Simulation summary

Crystal & Symmetry & Method & Remark & Result \\
\hline
iron & P6/mmm, no. 191 & r2SCAN-L & doubtful: it relaxed to a cell whose proportions differ from the given one's by over 8% & conventional cell volume (3 atoms) 36.24 Å³ \\
CsIn$_{3}$ & P6$_{3}$/mmc, no. 194 & r2SCAN+rVV10 & - & unit cell volume (8 atoms) 315.8 Å³ \\
Ni2CoIn3 & Cmmm & r2SCAN+rVV10 & - & unit-cell volume 201.0 Å³; number of atoms in the cell 12 \\
Zr3P & Pnma & r2SCAN meta-GGA & - & unit cell volume (16 atoms) 318.9 Å³ \\
3R-tungsten disulfide & R3m, no. 160 & rev-vdW-DF2 & - & unit cell volume (hexagonal axes) 161.2 Å³; number of formula units Z 3 \\
TaMo$_{2}$S$_{3}$Se$_{3}$ & Cm, no. 8 & r2SCAN+D3(BJ) & - & conventional cell volume (Z = 2) 352.2 Å³ \\
NiAl$_{2}$TeO$_{6}$ & C2/c, no. 15 & r2SCAN+U & - & unit cell volume 456.8 Å³; number of atoms in the cell 40; volume per atom 11.42 Å³ \\
CsNa2AsSe4 & I-42m & GGA-PBEsol & - & unit cell volume (Z = 2) 501.3 Å³; volume per atom 31.33 Å³ \\
PtCu$_{5}$ & P$\bar{3}$m1, no. 164 & MACE-MPA-0 (machine-learned potential) & - & unit cell volume 77.21 Å³; number of atoms in the cell 6; volume per atom 12.87 Å³ \\
Y2CrTeO8 & Cmmm & r2SCAN meta-GGA & - & unit cell volume (Z = 2) 305.1 Å³ \\
SrTiN$_{2}$ & R$\bar{3}$m, no. 166 & GGA-PBEsol & - & unit cell volume (hexagonal axes, 12 atoms) 149.4 Å³ \\
RhNi$_{3}$Zn$_{4}$ & P4/mmm, no. 123 & GGA-PBEsol & - & unit-cell volume (8 atoms) 95.38 Å³ \\
Sn4Se3Te & P4mm & DFT-LDA & - & conventional cell volume 216.5 Å³; number of formula units Z 1 \\
Nb$_{3}$Al$_{3}$C & Fd$\bar{3}$m, no. 227 & r2SCAN meta-GGA & - & conventional cell volume 1641 Å³; number of formula units Z 16 \\
NdMg$_{5}$Ni & Cmcm, no. 63 & r2SCAN meta-GGA & - & volume of the conventional unit cell 612.1 Å³; number of atoms in the cell 28 \\
Sc$_{4}$S$_{4}$TeSe & Imm2, no. 44 & MACE-MPA-0+D3(BJ) (machine-learned potential) & - & cell volume 611.7 Å³; number of formula units Z 2 \\
Pb3CdS4 & R-3m & GGA-PBE & - & conventional cell volume (hexagonal axes) 609.6 Å³; number of atoms in the cell 24 \\
In3GaAl3P7 & R3m & HSE06 hybrid DFT & - & cell volume (hexagonal axes) 948.7 Å³; number of formula units Z 3 \\
ZrB$_{8}$ & P$\bar{3}$m1, no. 164 & r2SCAN meta-GGA & - & unit cell volume 473.6 Å³; number of formula units Z 6 \\
Cu2FeSnS4 & I-42m & GGA-PBEsol & not the ground state & volume of the unit cell (16 atoms) 304.6 Å³; volume per atom 19.04 Å³ \\
Sc$_{16}$HfSi$_{15}$O$_{56}$ & R$\bar{3}$m, no. 166 & r2SCAN meta-GGA & - & volume of the conventional unit cell (hexagonal axes) 2453 Å³; number of formula units Z 3 \\
Sc$_{3}$TaO$_{7}$ & C222$_{1}$, no. 20 & r2SCAN meta-GGA & - & unit cell volume (44 atoms) 512.4 Å³ \\
wurtzite Si$_{0.5}$Ge$_{0.5}$ & P6$_{3}$mc, no. 186 & r2SCAN meta-GGA & - & conventional cell volume 85.12 Å³; number of atoms in the cell 4 \\
GeSi$_{4}$Te$_{2}$ & R$\bar{3}$m, no. 166 & r2SCAN meta-GGA & - & unit cell volume (hexagonal axes, 21 atoms) 513.4 Å³ \\